DFT-r2SCAN gives Sc2NbWC3H (R3m) a crystal density of 7.42 g/cm³, a decomposition energy (negative if stable) of 86 meV per atom, a cohesive energy (E_coh) of 6.51 eV/atom and a Fermi-level density of states of 0.29 per eV per atom.
DFT-r2SCAN predicts that Cs2TlCl3 (Immm) has a crystal density of 4.043 g/cm³, a mean NN distance of 3.337 Å, a cell length a of 4.798 Å, a b lattice parameter of 6.832 Å, a lattice parameter c of 14.45 Å and an average distance from the Cs site to its 6 nearest neighbors of 3.457 Å.
r²SCAN+rVV10 predicts that RhNbF8 (P-1) has a crystal density of 4.33 g/cm³, a decomposition energy (negative if stable) of 13 meV per atom and a cohesive energy (E_coh) of 4.70 eV/atom.
DFT-r2SCAN predicts that TiTa4Mo (F-43m) has a crystal density of 13.15 g/cm³, a mean NN distance of 2.838 Å, a cell length a of 7.597 Å and an average distance from the Ta site to its 6 nearest neighbors of 2.686 Å.
r²SCAN+rVV10 gives amorphous Sb55In13Se32 (remark: a learned potential made the glass) a volumetric mass density of 5.87 g/cm³.
r²SCAN+rVV10 predicts that a-Te0.86Ge0.14 (remark: a learned potential made the glass) has a volumetric mass density of 5.53 g/cm³.
DFT-r2SCAN predicts that Hf2TiN4 (Pnma) has a crystal density of 10.23 g/cm³, a decomposition energy (negative if stable) of 54 meV per atom and a cohesive energy (E_coh) of 6.99 eV/atom.
r²SCAN+rVV10 gives CoGaTaS5 (P-1) a crystal density of 5.08 g/cm³, a decomposition energy (negative if stable) of 146 meV per atom and a cohesive energy (E_coh) of 4.71 eV/atom.